Within DFT (PBEsol), tetragonal CsLiBr2 (P4/nmm, no. 129) is found to have a cell volume V of 256.8 Å³ and a number of formula units Z of 2. Within DFT (PBEsol), monoclinic Ta4Nb3 (C2/m, no. 12) is found to have a volume of the conventional unit cell (Z = 2) of 245.8 Å³. Within r2SCAN+rVV10, BeSnF6 (Fm-3m) is found to have a unit cell volume of 404.8 Å³ and a number of atoms in the cell of 32. orthorhombic HfSn2GeO8 (Imm2, no. 44) was studied in MACE-MPA-0+D3(BJ) (machine-learned potential), where its cell volume V (24 atoms) equals 280.8 Å³. Within DFT (r2SCAN), monoclinic Nb2V4Fe3N3 (C2/c, no. 15) is found to have a cell volume of 551.0 Å³, a number of formula units Z of 4 and a volume per atom of 11.48 Å³. Within PET-OMat-S (machine-learned potential), SrNiLiGa (R3m) is found to have a conventional cell volume (hexagonal axes) of 253.7 Å³ and a number of formula units Z of 3. Within DFT (r2SCAN), orthorhombic NbMnB3 (Cmcm, no. 63) is found to have a unit-cell volume of 179.8 Å³ and a number of atoms in the cell of 20. Cs2Sn2WN4 (R-3) was studied in r2SCAN+rVV10, where its volume of the conventional unit cell (hexagonal axes, 54 atoms) equals 1338 Å³. half-Heusler LuNiSb (F-43m) was studied in DFT (PBEsol), where its unit-cell volume (Z = 4) equals 236.5 Å³. Within DFT (PBEsol), rhombohedral In2NAs (R3m, no. 160) is found to have a cell volume V (hexagonal axes, 12 atoms) of 261.4 Å³. Within DFT (PBEsol), rock-salt HfN is found to have a cell volume of 90.53 Å³ and a number of atoms in the cell of 8. monoclinic Na2Sc2SeTe3 (C2, no. 5) was studied in DFT-LDA, where its cell volume equals 491.7 Å³ and its number of atoms in the cell equals 16. cubic antiperovskite Ca3GeO was studied in LAK, where its cell volume equals 107.0 Å³, its number of atoms in the cell equals 5 and its volume per atom equals 21.39 Å³. tetragonal Ga2Al3As5 (I-4m2, no. 119) was studied in hybrid DFT (HSE06), where its unit cell volume equals 458.8 Å³, its number of atoms in the cell equals 20 and its volume per atom equals 22.94 Å³. rhombohedral Ti3Pt4 (R-3, no. 148) was studied in DFT (PBE), where its unit cell volume (hexagonal axes) equals 671.6 Å³, its number of formula units Z equals 6 and its volume per atom equals 15.99 Å³. Within RPBE, monoclinic SrHI3O9 (P21/c, no. 14) (remark: it relaxed far from the starting structure) is found to have a volume of the conventional unit cell (Z = 4) of 1014 Å³. Within DFT (r2SCAN), Sc5MoN6 (P-1) is found to have a conventional cell volume (Z = 2) of 265.2 Å³ and a volume per atom of 11.05 Å³. Within r2SCAN+rVV10, rhombohedral Ta4Nb3C7 (R3m, no. 160) is found to have a unit-cell volume (hexagonal axes) of 468.3 Å³ and a number of atoms in the cell of 42. Within r2SCAN+rVV10, Ca12P5N2 (C2/m) is found to have a volume of the unit cell of 976.2 Å³, a number of formula units Z of 2 and a volume per atom of 25.69 Å³. tetragonal Ta3As4 (I4/mmm, no. 139) was studied in MACE-MPA-0 (machine-learned potential), where its unit cell volume equals 238.4 Å³ and its number of formula units Z equals 2. β-TiCl3 (P63/mcm) was studied in r2SCAN+rVV10, where its volume of the conventional unit cell equals 190.7 Å³, its number of atoms in the cell equals 8 and its volume per atom equals 23.84 Å³. tetragonal Sc2SbSe (P4/mmm, no. 123) was studied in DFT (PBEsol), where its conventional cell volume equals 88.84 Å³, its number of atoms in the cell equals 4 and its volume per atom equals 22.21 Å³. GaAlSb2 (Pmm2) was studied in DFT (r2SCAN), where its unit cell volume equals 349.9 Å³ and its number of formula units Z equals 3. orthorhombic ZnV3O8 (Iba2, no. 45) was studied in DFT (r2SCAN), where its unit cell volume equals 1179 Å³, its number of formula units Z equals 8 and its volume per atom equals 12.28 Å³. rhombohedral SnAs3 (R-3m, no. 166) was studied in r2SCAN+rVV10, where its cell volume V (hexagonal axes) equals 571.7 Å³, its number of formula units Z equals 6 and its volume per atom equals 23.82 Å³. Within SOGGA, rhombohedral W3Ta (R-3m, no. 166) is found to have a volume of the unit cell (hexagonal axes) of 192.0 Å³ and a number of formula units Z of 3. Within DFT (r2SCAN), rhombohedral LaGd4N5 (R-3m, no. 166) is found to have a conventional cell volume (hexagonal axes) of 480.0 Å³, a number of atoms in the cell of 30 and a volume per atom of 16.00 Å³. AcPt4In (F-43m) was studied in DFT (r2SCAN), where its cell volume (24 atoms) equals 472.3 Å³. Within HSE06+D3(BJ), hexagonal CdSe is found to have a cell volume V of 111.0 Å³ and a number of formula units Z of 2. trigonal WNb3C2N2 (P3m1, no. 156) was studied in hybrid DFT (HSE06), where its unit cell volume equals 85.95 Å³, its number of formula units Z equals 1 and its volume per atom equals 10.74 Å³. WMoTiC3 (P-6) was studied in DFT (PBEsol), where its unit cell volume (Z = 1) equals 61.72 Å³ and its volume per atom equals 10.29 Å³. Within PET-OMat-S (machine-learned potential), GaAlP2 (P-4m2) is found to have a cell volume V of 83.51 Å³, a number of atoms in the cell of 4 and a volume per atom of 20.88 Å³.